Calculated properties

We ran r2SCAN on La4Pd3Si (Pmm2) and found that its ε_2^inter(0.5 eV) is 44, its ε_2^inter(0.75 eV) is 37, its ε_2^inter(1 eV) is 31, its ε_2^inter(1.25 eV) is 28, its ε_2^inter(1.5 eV) is 25 and its ε_2^inter(2 eV) is 15.
We ran r2SCAN on Ho5 Ni2 Sb1 (I4/mcm) and found that its ε_2^inter(3 eV) is 11 and its ε_2^inter(5 eV) is 7.2.
When As1 Ga2 Nb5 (I4/mcm) is calculated with r2SCAN, the ε_2^inter(3 eV) is 18 and the ε_2^inter(5 eV) is 10.
We ran r2SCAN on Ag2 Au1 In1 Sr1 (Imm2) and found that its ε_2^inter(3 eV) is 3.5 and its ε_2^inter(5 eV) is 3.9.